First-principles data

Q: What does DFT (r2SCAN) give for Ag₄Sc in I4/m?
A: The unit cell volume is 177.3 Å³ and the number of formula units Z is 2.

Q: What does PET-OMat-S (machine-learned potential) give for VMoCo2Si2 in P-4m2?
A: The unit cell volume (6 atoms) is 82.41 Å³ and the volume per atom is 13.73 Å³.

Task: estimate the DFT (LDA) result for CuYS₂ in P3m1.
Answer: unit cell volume 75.62 Å³, number of atoms in the cell 4 and volume per atom 18.90 Å³

Q: What does hybrid DFT (HSE06) give for TiCu₂ in Cmcm?
A: The unit cell volume (Z = 4) is 159.4 Å³ and the volume per atom is 13.29 Å³.